Simulation summary

Pd2Cu3 in P4/m was studied in DFT (r2SCAN), where its formation energy equals -0.1 eV/atom. Within DFT (LDA), NaPt2S3 in R-3m is found to have an electron effective mass of 0.37 m₀. The (110) surface of Heusler TiPd2Sn in Fm-3m (4.5 Å film) was studied in DFT (r2SCAN), where its calculated bandgap equals 0.0 eV. Within DFT (r2SCAN), AuIn3Sn in C2/m is found to have a R at λ = 450 nm of 79 %, a R at λ = 550 nm of 79 %, a R at λ = 633 nm of 80 % and a R at λ = 650 nm of 80 %. Within DFT (r2SCAN), SrIrGa3 in I4mm is found to have a partial DOS of Sr 4d states at EF per eV and Sr atom of 0.41, a partial DOS of Ir 5d states at EF per eV and Ir atom of 0.56, a partial DOS of Ga 4s states at EF per eV and Ga atom of 0.050 and a partial DOS of Ga 4p states at EF per eV and Ga atom of 0.37. Ba3V2O8 in R-3m was studied in r²SCAN's bands fitted to HSE06's (with spin-orbit coupling), where its Eg used (HSE06+SOC) equals 5.48 eV. Within DFT (r2SCAN), chalcopyrite Ga0.5Al0.5As in I-42d is found to have a total magnetic moment per atom of 0.0 μ_B/atom. Within hybrid DFT (HSE06), the (101) surface of FeSnF4 in P-1 (ending in half a plane of Fe over F, from the bulk band edges) is found to have a surface EA of 2.1 eV. TaNiRuZn in I-4m2 was studied in DFT (r2SCAN), where its magnitude of e²qQ/h at the Ni site equals 0.951 MHz, its highest-frequency Ni NQR line equals 0.475 MHz, its electric field gradient (EFG) Vzz at ruthenium nuclei equals 1.57 ×10²¹ V/m², its electric field gradient asymmetry η at the ruthenium nucleus equals 0.00, its magnitude of e²qQ/h at the Ru site equals 17.5 MHz and its highest-frequency Ru NQR line equals 5.24 MHz. Nb5ZnSn3 in P6_3/mcm was studied in DFT (r2SCAN), where its shortest Nb–Zn distance equals 2.64 Å, its closest Nb–Nb contact distance equals 2.79 Å and its shortest Nb–Sn distance equals 2.85 Å. Within r²SCAN with HSE06 band edges, antisite tin on the zinc sublattice in ordered ZnSn0.5Si0.5P2 in I-4 (Wyckoff site 2a, x = 0, y = 0, z = 0) is found to have a (+2/+1) charge transition level above the VBM of 1.45 eV, a (+2/+1) charge transition level below the CBM of 0.50 eV, a (+1/0) charge transition level above the VBM of 1.59 eV and a (+1/0) charge transition level below the CBM of 0.35 eV. Within DFT (r2SCAN), MgHfRhIn in P4mm is found to have an unscreened intraband plasma energy of 3.28 eV, a lowest bulk plasmon energy of 13.25 eV, an αs (opaque sample) of 44 %, a daylight transmittance of a 10 nm film of 21 %, a spectral width of the indefinite-permittivity range of 0.00 eV and a mean imaginary part of the interband dielectric function from 800 to 2500 nm of 34. Within DFT (r2SCAN), Ba2BiScO6 in Fm-3m is found to have an average net Bader charge per Ba atom of 1.59 e, an average net Bader charge per Bi atom of 2.61 e, an average net Bader charge per Sc atom of 2.10 e and an average net Bader charge per O atom of -1.32 e. Within DFT-PBEsol, InGa2Al3P6 in P-4m2 is found to have a C13 of 62.14 GPa, a C33 of 123.0 GPa, a C44 of 57.31 GPa, a VRH Poisson's ratio of 0.270, an empirical Vickers hardness estimate of 6.768 GPa and a longitudinal acoustic velocity (polycrystalline average) of 6.454 km s⁻¹. Within DFT (r2SCAN), CaTiTa3V2Co2Ru4Sb7 in R3m is found to have a total magnetic moment per atom of 0.0 μ_B/atom. LiAg2F4 in Fd-3m was studied in DFT-PBEsol, where its formation energy equals -1.5 eV/atom. Within r²SCAN+rVV10, monolayer SnO on Ru(0001) is found to have an unrelaxed W_sep of 1.99 J/m^2, an interface distance d of 2.41 Å, a work function Φ of the contact of 5.17 eV and a sheet-induced vacuum level shift of -1.23 eV. ErYAl2O6 in Pmc2_1 was studied in DFT (r2SCAN) (remark: 4f moments left out), where its total magnetic moment per atom equals 0.0 μ_B/atom. Within DD-RSH-CAM, Mg on Nd's site in NdEr3S6 in P21/m (remark: 4f levels left out) is found to have a (+1/-1) charge transition level above the VBM of 0.76 eV and a (+1/-1) charge transition level below the CBM of 1.35 eV. Within DFT (r2SCAN), RhAgIn2 in P4/mmm is found to have a σ_abs/V for a small spherical nanoparticle in water at λ = 400–700 nm of 20 μm²/μm³ and a σ_abs/V for a small spherical nanoparticle in water at λ = 700–1350 nm of 5.5 μm²/μm³. Au substituting for Pt in Mg2PtPd in Cmmm (12.5% Au) was studied in hybrid DFT (HSE06), where its N(E) within ~0.4 eV of EF equals 0.214 states/eV per atom. Within r²SCANh, inverse spinel MgIn2S4 in Imma (at the r²SCAN equilibrium geometry) is found to have a calculated bandgap of 2.1 eV. SmCoGe in Pnma was studied in DFT (r2SCAN) (remark: 4f moments left out), where its log-log slope of magnetic moment versus volume equals 2.32 and its hydrostatic bulk modulus equals 63.4 GPa. Within DFT (r2SCAN), BaLaAl4 in F-43m is found to have a volume of 24 Å³/atom.